First-principles data

## tetragonal BaPbTi2S6 (P4/mmm), 1/1 SL
DFT (PBEsol) results
density of states within about 0.4 eV of the Fermi level: 0.278 states/eV per atom

## rhombohedral HgMnTe2 (R3m)
r2SCAN+rVV10 results
remark: without LO-TO splitting
top optical phonon: 230 cm-1